Calculated properties

We ran DFT (r2SCAN) on Ga2Se2S (space group Cc, #9) and found that its unit-cell volume is 485.6 Å³, its number of formula units Z is 4 and its volume per atom is 24.28 Å³.
When TaTiN2 (space group P4/mmm, #123) is calculated with DFT (LDA), the conventional cell volume is 39.14 Å³ and the number of formula units Z is 1.
When ordered HgGeP0.5As1.5 (space group Pc, #7) is calculated with DFT-PBEsol, the volume of the conventional unit cell is 390.7 Å³ and the number of atoms in the cell is 16.
We ran PET-MAD-S 1.6 (machine-learned potential) on AlIn (space group P4/mmm) (remark: doubtful: it relaxed to a cell whose proportions differ from the given one's by over 8%) and found that its cell volume V is 41.58 Å³ and its number of atoms in the cell is 2.
When Mo3B2 (space group P4/mbm, #127) is calculated with AM05, the conventional cell volume (10 atoms) is 111.3 Å³.
When H2Ba2SOI2 (space group Cm, #8) is calculated with r2SCAN+rVV10, the unit-cell volume (16 atoms) is 421.5 Å³.
When InB3N2As2 (space group P3m1, #156) is calculated with r2SCAN+SOC, the volume of the conventional unit cell is 99.05 Å³ and the number of formula units Z is 1.
When Rb2CaCl2I2 (space group I4/mmm, #139) is calculated with PET-MAD-S 1.6 (machine-learned potential), the volume of the conventional unit cell is 538.1 Å³, the number of formula units Z is 2 and the volume per atom is 38.44 Å³.
When BaIn2Al2 (space group Imm2) is calculated with DFT-PBEsol, the unit cell volume is 258.6 Å³ and the number of atoms in the cell is 10.
We ran DFT (r2SCAN) on Ca3Cu4Sn4 (space group C2/m) and found that its conventional cell volume (22 atoms) is 499.0 Å³ and its volume per atom is 22.68 Å³.
We ran GAM on Cs5AgO2Te (space group P4/mmm, #123) and found that its cell volume V is 385.5 Å³ and its number of atoms in the cell is 9.
We ran revTPSS on L11 CuNi (space group R-3m, #166) and found that its unit-cell volume (hexagonal axes) is 64.08 Å³ and its number of atoms in the cell is 6.
When TiPdSi2 (space group P4/mmm, #123) is calculated with DFT (r2SCAN), the unit cell volume (Z = 1) is 56.19 Å³.
When Rb3O4F (space group I4/mmm, #139) is calculated with SevenNet-l3i5 (machine-learned potential), the unit cell volume (Z = 2) is 348.2 Å³.
When Mo2IrB2 (space group Pnnm) is calculated with DFT-PBEsol, the cell volume V is 221.0 Å³ and the number of formula units Z is 4.
We ran DFT-PBE on Mg6Zn2CN (space group P4/mmm, #123) and found that its unit cell volume is 164.8 Å³ and its number of atoms in the cell is 10.
When KO4Cl (space group Pnma) is calculated with DFT-PBE, the cell volume V (Z = 4) is 390.0 Å³.
When CaMgZn4As4 (space group P2/m, #10) is calculated with DFT-PBEsol, the cell volume V (Z = 1) is 195.5 Å³.
When Fe3Co3Pd (space group I4mm, #107) is calculated with DFT-PBEsol, the volume of the conventional unit cell (Z = 2) is 161.1 Å³.
When AuPO4 (space group C2/c) is calculated with DFT-PBEsol, the unit cell volume (Z = 4) is 346.7 Å³.
When GaAl2PAs2 (space group P3m1) is calculated with DFT-PBEsol, the unit cell volume (Z = 1) is 131.9 Å³ and the volume per atom is 21.98 Å³.
We ran DFT-PBEsol on CoNi2Cu (space group I4/mmm, #139) and found that its unit cell volume (Z = 2) is 84.76 Å³ and its volume per atom is 10.59 Å³.
When ordered Ta0.25Nb0.75NO (space group Cm, #8) is calculated with MACE-MPA-0+D3(BJ) (machine-learned potential), the conventional cell volume is 332.6 Å³ and the number of atoms in the cell is 24.
We ran CHGNet 0.3.0 (machine-learned potential) on LaBiAl2O6 (space group I-42m) and found that its conventional cell volume (Z = 2) is 222.2 Å³.
We ran rev-vdW-DF2 on Ge2SSe (space group Pmc21) and found that its unit cell volume is 177.1 Å³ and its number of atoms in the cell is 8.
We ran r2SCAN+rVV10 on Hf2Pb (space group P4/nmm, #129) and found that its unit-cell volume (Z = 2) is 147.5 Å³.
We ran DFT (LDA) on V3Zn6Al2Ga (space group C2/m, #12) and found that its unit cell volume (24 atoms) is 315.1 Å³ and its volume per atom is 13.13 Å³.
We ran DFT (LDA) on K2S (space group P63/mmc, #194) and found that its unit cell volume is 153.9 Å³ and its number of formula units Z is 2.
When VWO5 (space group I4mm) is calculated with MACE-MPA-0 (machine-learned potential), the cell volume (14 atoms) is 244.5 Å³.
When MnNiAl (space group I4mm, #107) is calculated with DFT (r2SCAN), the cell volume V (6 atoms) is 77.70 Å³.
When RbSbO2 (space group C2/c) is calculated with r2SCAN+rVV10, the unit cell volume (Z = 4) is 322.9 Å³.
When AlCrS3 (space group Pnma, #62) is calculated with DFT (r2SCAN), the unit-cell volume is 412.6 Å³ and the number of atoms in the cell is 20.